Calculated properties

| Formula | Symmetry | Functional | Result |
|---|---|---|---|
| Ni3PdSb3 | Pbcm | r²SCAN+rVV10 | formation energy -0.2 eV per atom |
| C3H5N5O3Zn | Cc | r²SCAN+rVV10 | field gradient Vzz (Zn) -3.14 ×10²¹ V/m²; field gradient's asymmetry (Zn) 0.83; quadrupole coupling size (Zn) 9.26 MHz; highest NQR line (Zn) 2.52 MHz |